[HISS] L12 Fe3Ga: cell volume = 51.36 Å³, number of atoms in the cell = 4, volume per atom = 12.84 Å³
[r²SCAN] rhombohedral Ir2Si3S3 [#148]: cell volume (hexagonal axes) = 1635 Å³, number of atoms in the cell = 96